Calculated properties

According to SevenNet-0 (machine-learned potential), Heusler TiCo2Al in #225 (under biaxial strain of +1.2% in the (001) plane) (remark: without LO-TO splitting) has a highest zone-center phonon of 228 cm⁻¹.
According to PET-OMat-S (machine-learned potential), Zr3Ir2PdAl3 in #189 (remark: without LO-TO splitting) has a highest zone-center phonon of 308 cm⁻¹.
At the hybrid DFT (HSE06) level, Fe2CrCSn in #123 (uniaxial strain ∥ [001]: -3%) (remark: doubtful; without LO-TO splitting) shows a highest zone-center phonon of 619 cm⁻¹.
At the hybrid DFT (HSE06) level, IrGe in P4/nmm (remark: without LO-TO splitting) shows a highest zone-center phonon of 228 cm⁻¹.
According to DFT (r2SCAN), Ga5As4Sb in #160 (at 6 GPa) (remark: without LO-TO splitting) has a highest zone-center phonon of 297 cm⁻¹.
At the DFT (r2SCAN) level, CdZn2SSe2 in Cm (remark: without LO-TO splitting) shows a highest zone-center phonon of 299 cm⁻¹.
At the DFT (PBEsol) level, RbNa2CuO2 in Pnnm (remark: without LO-TO splitting) shows a highest zone-center phonon of 656 cm⁻¹.
At the r2SCAN+U level, Ag2Co3F8 in #12 (remark: without LO-TO splitting) shows a highest zone-center phonon of 442 cm⁻¹.
According to PET-OMat-S (machine-learned potential), Be2GeSiAs4 in #82 (remark: without LO-TO splitting) has a highest zone-center phonon of 550 cm⁻¹.
At the DFT (r2SCAN) level, Hf3Cu4Si4 in #71 (remark: has imaginary modes; without LO-TO splitting) shows a highest zone-center phonon of 401 cm⁻¹.
At the DFT (PBEsol) level, Li3H3I2ClBr3 in #8 ((001) plane strained biaxially by +1%, remaining dimensions unchanged) (remark: without LO-TO splitting) shows a highest zone-center phonon of 2392 cm⁻¹.
According to DFT (r2SCAN), Al3N2As in #119 (under biaxial strain of -0.75% in the (001) plane) (remark: without LO-TO splitting) has a highest zone-center phonon of 639 cm⁻¹.
According to MEAM (force field), PdCu2 in #12 (remark: without LO-TO splitting) has a highest zone-center phonon of 211 cm⁻¹.
According to DFT (r2SCAN), CsAgPo in #129 ((001) plane strained biaxially by +3%, remaining dimensions unchanged) (remark: without LO-TO splitting) has a highest zone-center phonon of 78 cm⁻¹.
According to hybrid DFT (HSE06), CdZn3Se4 in #115 (under biaxial strain of -1.5% in the (110) plane) (remark: without LO-TO splitting) has a highest zone-center phonon of 232 cm⁻¹.
At the DFT (r2SCAN) level, Cu2SiS3 in #36 (under biaxial strain of -2% in the (001) plane) (remark: without LO-TO splitting) shows a highest zone-center phonon of 572 cm⁻¹.
According to DFT (r2SCAN), CdZr4(PO4)6 in #148 (remark: without LO-TO splitting) has a highest zone-center phonon of 1248 cm⁻¹.
According to PET-MAD-S 1.6+D3(BJ) (machine-learned potential), Sn2TiS4Se2 in #156 (remark: without LO-TO splitting) has a highest zone-center phonon of 352 cm⁻¹.
At the PET-OMAD-S (machine-learned potential) level, CuZnHgBSe4 in I-4 (remark: without LO-TO splitting) shows a highest zone-center phonon of 565 cm⁻¹.
According to DFT (r2SCAN), SrCa2SbN in P4/mmm (remark: without LO-TO splitting) has a highest zone-center phonon of 324 cm⁻¹.
At the SevenNet-l3i5 (machine-learned potential) level, Ga4AlP2As3 in #160 (under biaxial strain of +3% in the (0001) plane) (remark: without LO-TO splitting) shows a highest zone-center phonon of 361 cm⁻¹.
According to DFT (r2SCAN), Ba4YSbO8 in #65 (remark: has imaginary modes; without LO-TO splitting) has a highest zone-center phonon of 744 cm⁻¹.
According to DFT (r2SCAN), SrSbBiO6 in #149 (uniaxial strain ∥ [11-20]: +1.5%) (remark: without LO-TO splitting) has a highest zone-center phonon of 640 cm⁻¹.
At the SevenNet-0 (machine-learned potential) level, NbMo2Si6 in C222 (+2% biaxial strain in the (001) plane, other dimensions held) (remark: without LO-TO splitting) shows a highest zone-center phonon of 367 cm⁻¹.